| Formula | Symmetry | Functional | Result |
|---|---|---|---|
| spinel zinc thioindate | - | PBE+D3(BJ) | unit cell volume (56 atoms) 1211 Å³ |
| cubic rubidium trifluorocadmate | Pm-3m | r2SCAN | unit cell volume (Z = 1) 86.08 Å³; volume per atom 17.22 Å³ |
| rhombohedral PbSnSSe | R3m | LDA | unit cell volume (hexagonal axes) 300.6 Å³; number of atoms in the cell 12 |
| zincblende cadmium monosulfide | - | PBEsol | unit cell volume 197.6 Å³; number of formula units Z 4; volume per atom 24.70 Å³ |
| tetragonal NbNa2CsSe4 | I-42m | PBEsol | unit cell volume 516.9 Å³; number of atoms in the cell 16 |
| Cs2Ca3Cl8 | C2/m | r²SCAN+rVV10 | unit cell volume 906.9 Å³; number of atoms in the cell 26; volume per atom 34.88 Å³ |
| tetragonal ZnIr2Ti | P4/mmm | PET-OMAD-S (machine-learned potential) | unit cell volume 55.58 Å³; number of formula units Z 1 |
| orthorhombic InScO3 | Ibca | r2SCAN | unit cell volume (80 atoms) 1002 Å³ |
| tetragonal B2AsN | P-4m2 | HSE06 | unit cell volume 37.65 Å³; number of atoms in the cell 4; volume per atom 9.413 Å³ |
| orthorhombic W3NbC4 | Imm2 | PBE | unit cell volume (Z = 2) 172.6 Å³ |
| TiGe2O6 | Pbcn | r2SCAN | unit cell volume 346.0 Å³; number of atoms in the cell 36 |
| ScGeSbTe4 | F222 | SevenNet-0 (machine-learned potential) | unit cell volume (28 atoms) 869.8 Å³ |
| tetragonal RbKO | P4/nmm | HSE06 | unit cell volume (6 atoms) 145.8 Å³ |
| cubic In4Li12Na4GeTe12 | I23 | HSE06 | unit cell volume (Z = 2) 1711 Å³ |
| cubic HgKLiTe | F-43m | HSE06 | unit cell volume (16 atoms) 479.8 Å³ |
| cubic Al4Ru4Co4MnSc3 | P-43m | r2SCAN | unit cell volume 219.7 Å³; number of formula units Z 1 |
| orthorhombic InNd3S6 | Pnnm | r2SCAN | unit cell volume 924.0 Å³; number of formula units Z 4 |
| SrCdO2 | P3121 | vdW-DF3-opt2 | unit cell volume 216.1 Å³; number of atoms in the cell 12 |
| monoclinic digallium monoxide | Pc | r2SCAN | unit cell volume 1138 Å³; number of formula units Z 24; volume per atom 15.80 Å³ |
| tetragonal TlNa2PS4 | I-42m | r²SCAN+rVV10 | unit cell volume (16 atoms) 389.4 Å³ |
| triclinic VZn2BiO6 | P-1 | r2SCAN | unit cell volume (20 atoms) 259.8 Å³ |
| hexagonal AlInGe | P6_3/mmc | PBEsol | unit cell volume 132.3 Å³; number of atoms in the cell 6 |
| tetragonal GaCdZnNaO4 | I-4 | PBEsol+U | unit cell volume 213.3 Å³; number of formula units Z 2; volume per atom 13.33 Å³ |
| tetragonal Zr2HfN3 | I4/mmm | SevenNet-0 (machine-learned potential) | unit cell volume (12 atoms) 145.2 Å³; volume per atom 12.10 Å³ |